Simulation summary

When Mo4Ta2B3C (#38) is calculated with PBEsol, the volume of the conventional unit cell (20 atoms) is 229.0 Å³.
When C6H16N2O6 (P21) is calculated with r2SCAN+rVV10, the cell volume is 480.0 Å³ and the number of atoms in the cell is 60.
When Ta3AlB8 (P6/mmm) is calculated with HSE06, the cell volume is 107.6 Å³ and the number of formula units Z is 1.
We ran r2SCAN on LaCuS2 (P21/c) and found that its cell volume V (16 atoms) is 332.0 Å³ and its volume per atom is 20.75 Å³.
We ran CHGNet 0.3.0 (machine-learned potential) on Al4AsS3 (I4/mmm) and found that its cell volume (16 atoms) is 298.2 Å³ and its volume per atom is 18.64 Å³.
When CuPd2Mg (#225) is calculated with PBEsol, the unit-cell volume is 224.2 Å³, the number of formula units Z is 4 and the volume per atom is 14.01 Å³.
We ran MACE-MPA-0 (machine-learned potential) on Au2Li7 (#162) and found that its unit cell volume is 155.0 Å³, its number of atoms in the cell is 9 and its volume per atom is 17.22 Å³.
We ran PBEsol on Sc2YO3 (#164) and found that its conventional cell volume (Z = 1) is 70.06 Å³ and its volume per atom is 11.68 Å³.
When PdSiTe (#29) is calculated with PET-MAD-S 1.6 (machine-learned potential), the conventional cell volume (12 atoms) is 243.3 Å³.
We ran r2SCAN on AcWN3 (R3c) and found that its volume of the unit cell (hexagonal axes, Z = 6) is 407.4 Å³ and its volume per atom is 13.58 Å³.
We ran SevenNet-0 (machine-learned potential) on PtRb2C2 (#164) and found that its unit cell volume is 134.2 Å³ and its number of atoms in the cell is 5.
When AgKF4 (#12) is calculated with r2SCAN, the unit cell volume is 202.8 Å³ and the number of formula units Z is 2.